Simulation summary

r²SCAN+rVV10 gives Cr₂PSb (P-6m2) (remark: not the ground state) a magnetic moment per formula unit of 5.98 μB. DFT (r2SCAN) gives NaAg2TaS4 (P-42m) a total spin moment per formula unit of 0.00 μB. DFT (r2SCAN) predicts that CsK₂Au₃Sb₂ (R-3m) has a magnetic moment of 0.00 μB/formula unit. DFT (r2SCAN) predicts that Cs₂SbF₅ (Cmcm) has a magnetic moment of 0.00 μB per formula unit. DFT (r2SCAN) predicts that Cu₂MnFeS₄ (I-42m) has a magnetic moment per formula unit of 0.95 μB. DFT-LDA predicts that URh2Si2 (Fmmm) has a magnetic moment per formula unit of 0.00 μB. r²SCAN+rVV10 predicts that CuSi₂O₅ (Cmc2₁) (remark: the magnetic order is undecided) has a net moment per formula unit of 1.00 μB. optB88-vdW gives Y₂Mn₂FeCoGe₄ (C222) (remark: another spin order may be lower) a magnetic moment of 6.35 μB per formula unit. DFT (r2SCAN) gives KBaRhO3 (C2/m) a magnetic moment of 0.00 μB per formula unit. DFT (r2SCAN) gives Fe₃Co₂Al₃ (R3m) a magnetic moment of 0.00 μB per formula unit. DFT (r2SCAN) predicts that Sc4CoNi2Cu (R-3m) has a magnetic moment of 0.00 μB/formula unit. DFT (r2SCAN) gives lead bismuth oxybromide (PbBiO₂Br) (Cmcm) a magnetic moment of 0.00 μB/formula unit. hybrid DFT (HSE06) gives CsFeO2 (Fd-3m) (remark: not the ground state) a magnetic moment of 5.0 μB per formula unit. AM05 predicts that SrCr₇O₁₂ (Im-3) (remark: another spin order may be lower) has a magnetic moment of 20.0 μB/formula unit. DFT (r2SCAN) predicts that Cu2PtGe (P4/mmm) has a net magnetic moment per f.u. of 0.00 Bohr magnetons. vdW-DF-C09 predicts that TaReS₃Se (P3m1) has a total spin moment of 0.11 μB per formula unit.